First-principles data

AlICl6 [C2/m]; r2SCAN+D4; volume of the unit cell 992.0 Å³; number of atoms in the cell 32
AuGaZr [#194]; DFT (LDA); cell volume (6 atoms) 103.9 Å³
B$_{2}$CaO$_{4}$(I); PBE0; unit-cell volume (Z = 4) 311.9 Å³
GaHgInTe$_{4}$ [#82]; AM05; unit cell volume 467.6 Å³; number of atoms in the cell 14
In$_{3}$P$_{3}$S$_{4}$Sn$_{4}$ [#1]; r2SCAN+rVV10; unit cell volume 1047 Å³; number of atoms in the cell 42; volume per atom 24.93 Å³
Dy3Si2O6Cl5 [C2/m]; DFT (r2SCAN); conventional cell volume (64 atoms) 1237 Å³
AsN$_{3}$Zn$_{2}$ [#36]; DFT (LDA); volume of the unit cell 269.1 Å³; number of formula units Z 4
AgGeLi$_{2}$ [#166]; PET-OMAD-S (machine-learned potential); unit-cell volume (hexagonal axes) 711.6 Å³; number of formula units Z 12; volume per atom 14.83 Å³